Task: estimate the r2SCAN result for the (102) surface of BaZnPF [P4/nmm].
Answer: surface energy 0.5 J/m²

Q: What does PBEsol give for tetragonal GeO4Ti [P-421m] ((2,2) superlattice) (remark: doubtful: two programs disagree under PBEsol)?
A: The refractive index at 589 nm is 2.696 and the extinction coefficient at 193 nm is 1.037.

Task: estimate the PBEsol result for BaFe4O7 [P63/m] (+1.5% uniaxial strain along [1-100]) (remark: not the ground state).
Answer: net moment 1.0 μB per atom

Task: estimate the r2SCAN+rVV10 result for RbLiTiTe3 [P21/m].
Answer: field gradient Vzz (Rb) -2.12 ×10²¹ V/m², field gradient's asymmetry (Rb) 0.47, quadrupole coupling size (Rb) 6.83 MHz, highest NQR line (Rb) 3.54 MHz, field gradient Vzz (Li) -0.025 ×10²¹ V/m² and field gradient's asymmetry (Li) 0.11

Task: estimate the HSE06 result for triclinic C2O2RbS4Sc [P-1].
Answer: theoretical band gap 2.4 eV

Task: estimate the r2SCAN+rVV10 result for trigonal BaOTeZn [P3m1].
Answer: field gradient Vzz (Ba) 18.7 ×10²¹ V/m², field gradient's asymmetry (Ba) 0.00, quadrupole coupling size (Ba) 107 MHz, highest NQR line (Ba) 53.4 MHz, field gradient Vzz (Zn) -7.45 ×10²¹ V/m² and field gradient's asymmetry (Zn) 0.00

Task: estimate the rev-vdW-DF2 result for hexagonal In2Mg [P-62m] (remark: doubtful).
Answer: density of states within about 0.2 eV of the Fermi level 0.461 states/eV per atom

Q: What does PET-OMat-S (machine-learned potential) give for YIn2GaO6 [P-6m2]?
A: The lowest optical phonon at the zone centre (negative if imaginary) is 68.59 cm⁻¹.